First-principles data

| Crystal | Space group | Case | Functional | Remark | Result |
|---|---|---|---|---|---|
| MgAl₂TeO₆ | C2/c | at T = 300 K | DFT-r2SCAN | - | κph 9.4 W/(m·K); lattice thermal conductivity without isotope scattering 9.5 W/(m·K); lattice thermal conductivity at a grain size of 100 nm 5.6 W/(m·K); thermal diffusivity due to phonons 3.7 mm²/s; isochoric heat capacity per unit volume 2.54 MJ/(m³ K); heat-capacity-weighted relative anharmonic linewidth (% of phonon frequency) 1.4 |
| Er₃NiGaS₇ | P6₃ | at T = 300 K | DFT-r2SCAN | - | κph 1.7 W/(m·K); lattice thermal conductivity without isotope scattering 1.7 W/(m·K); lattice thermal conductivity at a grain size of 100 nm 1.2 W/(m·K); thermal diffusivity due to phonons 0.88 mm²/s; isochoric heat capacity per unit volume 1.91 MJ/(m³ K); heat-capacity-weighted relative anharmonic linewidth (% of phonon frequency) 2.2 |
| CaHfV₂O₈ | I4̄m2 | at T = 600 K | DFT-r2SCAN | - | lattice contribution to the thermal conductivity parallel to a 2.5 W/(m·K); lattice thermal conductivity along the b axis 2.5 W/(m·K); lattice part of the thermal conductivity along c 3.0 W/(m·K) |
| Sr2Ga2O5 | Pbca | at 300 K | DFT-r2SCAN | - | lattice contribution to the thermal conductivity parallel to a 2.3 W/(m·K); lattice thermal conductivity along the b axis 1.9 W/(m·K); lattice part of the thermal conductivity along c 3.2 W/(m·K) |
| K₃MoO₃(PO₄) | C2/m | at T = 300 K | DFT-r2SCAN | - | κph 0.82 W/(m·K); lattice thermal conductivity without isotope scattering 0.82 W/(m·K); lattice thermal conductivity at a grain size of 100 nm 0.77 W/(m·K); thermal diffusivity due to phonons 0.41 mm²/s; isochoric heat capacity per unit volume 2.02 MJ/(m³ K) |
| FrAuSiS₃ | C2/m | at T = 300 K | r2SCAN+rVV10 | - | κph 0.73 W/(m·K); lattice thermal conductivity without isotope scattering 0.75 W/(m·K); lattice thermal conductivity at a grain size of 100 nm 0.63 W/(m·K); thermal diffusivity due to phonons 0.58 mm²/s; isochoric heat capacity per unit volume 1.27 MJ/(m³ K); heat-capacity-weighted relative anharmonic linewidth (% of phonon frequency) 2.5 |
| Ge₂ON₂ | Cmc2₁ | at T = 600 K | DFT-r2SCAN | - | lattice contribution to the thermal conductivity parallel to a 14 W/(m·K); lattice thermal conductivity along the b axis 20 W/(m·K); lattice part of the thermal conductivity along c 22 W/(m·K) |
| MgGa2SiAs4 | I-42m | at 600 K | DFT-r2SCAN | - | κph 9.5 W/(m·K); lattice thermal conductivity without isotope scattering 9.5 W/(m·K); lattice thermal conductivity at a grain size of 100 nm 4.7 W/(m·K); thermal diffusivity due to phonons 5.4 mm²/s; isochoric heat capacity per unit volume 1.75 MJ/(m³ K); heat-capacity-weighted relative anharmonic linewidth (% of phonon frequency) 1.3 |
| CaMn₂P₂ | P3̄m1 | at T = 300 K | DFT-r2SCAN | - | lattice contribution to the thermal conductivity parallel to a 11 W/(m·K); lattice thermal conductivity along the b axis 11 W/(m·K); lattice part of the thermal conductivity along c 9.4 W/(m·K) |
| Ti2Ni2AlSb | I-42d | at 300 K | DFT-r2SCAN | - | lattice contribution to the thermal conductivity parallel to a 13 W/(m·K); lattice thermal conductivity along the b axis 13 W/(m·K); lattice part of the thermal conductivity along c 12 W/(m·K) |
| BaZnO2 | Cmcm | at 600 K | DFT-r2SCAN | - | lattice contribution to the thermal conductivity parallel to a 2.9 W/(m·K); lattice thermal conductivity along the b axis 1.9 W/(m·K); lattice part of the thermal conductivity along c 2.3 W/(m·K) |
| La4Bi2O9 | P1 | at 300 K | DFT-r2SCAN | - | lattice contribution to the thermal conductivity parallel to a 1.3 W/(m·K); lattice thermal conductivity along the b axis 1.5 W/(m·K); lattice part of the thermal conductivity along c 1.2 W/(m·K) |
| ZnAlSbTe | R3m | at 600 K | r2SCAN+rVV10 | - | lattice contribution to the thermal conductivity parallel to a 7.2 W/(m·K); lattice thermal conductivity along the b axis 7.2 W/(m·K); lattice part of the thermal conductivity along c 6.7 W/(m·K) |
| Na₂Cu₂TeO₆ | C2/m | at T = 300 K | DFT-r2SCAN | - | κph 6.8 W/(m·K); lattice thermal conductivity without isotope scattering 6.9 W/(m·K); lattice thermal conductivity at a grain size of 100 nm 4.7 W/(m·K); thermal diffusivity due to phonons 2.6 mm²/s; isochoric heat capacity per unit volume 2.65 MJ/(m³ K); heat-capacity-weighted relative anharmonic linewidth (% of phonon frequency) 1.8 |
| YCuSe2 | P3m1 | at 300 K | DFT-r2SCAN | - | lattice contribution to the thermal conductivity parallel to a 3.7 W/(m·K); lattice thermal conductivity along the b axis 3.7 W/(m·K); lattice part of the thermal conductivity along c 2.7 W/(m·K) |
| Mg₆CrS₈ | Fm3̄m | at T = 300 K | DFT-r2SCAN | metallic, and in good metals electrons carry most of the heat; the lattice part leaves out scattering by electrons, so may be too high | κph 3.8 W/(m·K); lattice thermal conductivity without isotope scattering 3.8 W/(m·K); lattice thermal conductivity at a grain size of 100 nm 2.9 W/(m·K); thermal diffusivity due to phonons 1.8 mm²/s; isochoric heat capacity per unit volume 2.05 MJ/(m³ K); heat-capacity-weighted relative anharmonic linewidth (% of phonon frequency) 2.2 |